First-principles data

Ba2O6WZn in P-3m1, trigonal was studied in r2SCAN+U, scaled to measurement, where its Mn²⁺ luminescence energy from r2SCAN+U equals 1.51 eV.